ScTe2 (scandium telluride) in Immm, uniaxially strained by +1% along [010] / r2SCAN meta-GGA / longest Sc bond length in the first coordination shell: 3.213 Å / mean ε_trans: -0.218 %